First-principles data

Within PET-OMAD-S (machine-learned potential), w-BN [P63mc] (at 8 GPa) is found to have an entropy at 298.15 K of 7.058 J/(mol K). When BN (phase not stated) at ambient pressure is measured, the standard entropy is 14.81 J/(mol K) (298.15 K).

wurtzite ZnSe [P63mc] was studied in PBEsol, where its entropy at 298.15 K equals 72.76 J/(mol K). As measured, ZnSe (F-43m) has a standard entropy of 16.8 cal/(mol K) (298 K).

Within PET-OMAD-S (machine-learned potential), the scandium indium gallium nitride ScInGaN3 [P3m1] is found to have an entropy at 298.15 K of 124.32 J/(mol K).

Within PET-OMAD-S (machine-learned potential), InBP2 [R3m] is found to have an entropy at 298.15 K of 90.72 J/(mol K).

Within PBEsol, KO3Br [R3m] is found to have an entropy at 298.15 K of 150.20 J/(mol K). In the lab, it shows a standard entropy of 149 J/(mol K) (trigonal).

the aluminum chloride AlCl3 [R-3c] was studied in PET-OMAD-S (machine-learned potential), where its entropy at 298.15 K equals 111.88 J/(mol K). Experiment gives AlCl3 (CrCl3 type) a standard entropy of 111 J/(mol K) (298 K).

Within PBEsol, 3R-CaGe2 is found to have an entropy at 298.15 K of 101.67 J/(mol K).

2H-AgGaO2 was studied in PBEsol, where its entropy at 298.15 K equals 90.12 J/(mol K).

hcp Mg [P63/mmc] was studied in PBEsol, where its entropy at 298.15 K equals 31.48 J/(mol K). When it is measured, the standard entropy is 32.51 J/(mol K) (298 K).

the indium aluminum phosphide In3AlP4 [P3m1] was studied in PET-OMAD-S (machine-learned potential), where its entropy at 298.15 K equals 239.36 J/(mol K).

hexagonal Li3Sb was studied in PBEsol, where its entropy at 298.15 K equals 111.04 J/(mol K).

the Li-Al compound Li3Al2 [R-3m] was studied in PBEsol, where its entropy at 298.15 K equals 112.15 J/(mol K).

hcp Ag [P63/mmc] was studied in PBEsol, where its entropy at 298.15 K equals 41.78 J/(mol K). In the lab, Ag (native silver, Fm-3m) shows a standard entropy of 42.55 J/(mol K) (298 K).

the sodium lithium antimonide NaLi5Sb2 [P3m1] was studied in PBEsol, where its entropy at 298.15 K equals 238.32 J/(mol K) and its directionally averaged long-wavelength refractive index equals 2.886.

the lead tin telluride PbSnTe2 [R-3m] was studied in PBEsol, where its entropy at 298.15 K equals 209.92 J/(mol K).

Within PET-OMAD-S (machine-learned potential), the hafnium zirconium carbide Hf2ZrC3 [P-3m1] is found to have an entropy at 298.15 K of 117.84 J/(mol K).

GaBP2 [P-4m2] was studied in PET-OMAD-S (machine-learned potential), where its entropy at 298.15 K equals 75.08 J/(mol K).

the copper bromide CuBr [P63mc] was studied in PET-OMAD-S (machine-learned potential), where its entropy at 298.15 K equals 91.06 J/(mol K). When CuBr (F-43m) is measured, the standard entropy is 96.2 J/(mol K) (298 K).

Al3PSb2 [P3m1] was studied in PBEsol, where its entropy at 298.15 K equals 178.68 J/(mol K).

omega-Ti was studied in PET-OMAD-S (machine-learned potential), where its entropy at 298.15 K equals 30.18 J/(mol K). In the lab, Ti (P63/mmc) shows a standard entropy of 30.63 J/(mol K) (298.15 K).

Within PET-OMAD-S (machine-learned potential), Rb2PdC2 [P-3m1] is found to have an entropy at 298.15 K of 190.35 J/(mol K).

LiHF2 [R-3m] was studied in PBEsol, where its entropy at 298.15 K equals 66.20 J/(mol K). Experiment gives it a standard entropy of 71 J/(mol K).

the indium nitride InN was studied in PET-OMAD-S (machine-learned potential), where its entropy at 298.15 K equals 46.72 J/(mol K). Experiment gives it a standard entropy of 10.4 cal/(mol K) (298.15 K).

hexagonal WC [P-6m2] was studied in PET-OMAD-S (machine-learned potential), where its entropy at 298.15 K equals 32.24 J/(mol K). When WC (P-6m2) is measured, the standard entropy is 34 J/(mol K) (α, single crystal).